Computed values

crystal, space group, method, result
Ag3Te, "Pm-3m, #221", PBEsol, unit cell volume (Z = 1) 76.57 Å³
Fe2Hf3MnSb6, "P-31m, #162", PBEsol, unit cell volume (12 atoms) 241.7 Å³
CdGe4Rb2, "Imm2, #44", r2SCAN+rVV10, unit cell volume 501.5 Å³; number of formula units Z 2
fergusonite LuNbO4, "C2/c, #15", optB86b-vdW, unit cell volume (Z = 4) 285.4 Å³
Br3Ge, "R-3, #148", rev-vdW-DF2, unit cell volume (hexagonal axes) 840.4 Å³; number of atoms in the cell 24
BaPdSi2Sn, "I4mm, #107", r²SCAN, unit cell volume 225.2 Å³; number of formula units Z 2; volume per atom 22.52 Å³
RhSbSi, "P1, #1", r2SCAN+rVV10, unit cell volume 570.9 Å³; number of atoms in the cell 30
K2O8PbSSe, "R3m, #160", MACE-MPA-0 (machine-learned potential), unit cell volume (hexagonal axes) 612.0 Å³; number of atoms in the cell 39; volume per atom 15.69 Å³
NSTa2, "Amm2, #38", PBEsol, unit cell volume (24 atoms) 330.3 Å³
C10H8As3O6Nb, "C2, #5", r2SCAN+rVV10, unit cell volume (Z = 2) 747.6 Å³; volume per atom 13.35 Å³
In4O8Si, "C2/m, #12", PBEsol, unit cell volume 337.5 Å³; number of atoms in the cell 26
V2AgAl, P4/nmm, r²SCAN, unit cell volume (Z = 18) 1088 Å³
Ag2BeSnTe4, I-42m, r2SCAN+rVV10, unit cell volume 478.2 Å³; number of formula units Z 2; volume per atom 29.89 Å³
CdPSb, "Pna21, #33", r2SCAN+rVV10, unit cell volume 343.8 Å³; number of formula units Z 4
NiZrSe5, Pnma, r2SCAN+rVV10, unit cell volume (Z = 4) 631.7 Å³
AlGaNi3Ta, "P4mm, #99", PBEsol, unit cell volume 74.74 Å³; number of formula units Z 1; volume per atom 12.46 Å³
MnPtS4, C2/m, r2SCAN+rVV10, unit cell volume 225.5 Å³; number of atoms in the cell 12; volume per atom 18.80 Å³
CdHg3S4, Fmm2, PET-OMAD-S (machine-learned potential), unit cell volume 805.3 Å³; number of formula units Z 4
NiPZr, "P-6m2, #187", PBEsol, unit cell volume (3 atoms) 43.24 Å³; volume per atom 14.41 Å³
CGaNb2, "R-3m, #166", MS-PBEl, "unit cell volume (hexagonal axes, Z = 3) 174.7 Å³; volume per atom 14.56 Å³"
As2HfNbSi2, "P4mm, #99", r²SCAN, unit cell volume (6 atoms) 101.4 Å³
In4O12Sn3, "P1, #1", MACE-MPA-0 (machine-learned potential), unit cell volume 239.3 Å³; number of formula units Z 1; volume per atom 12.59 Å³
Ge5SSe2Te2, R3m, PBEsol, unit cell volume (hexagonal axes) 689.3 Å³; number of atoms in the cell 30
Al2Mn3Nb3, "R3m, #160", PBE, unit cell volume (hexagonal axes) 354.9 Å³; number of atoms in the cell 24; volume per atom 14.79 Å³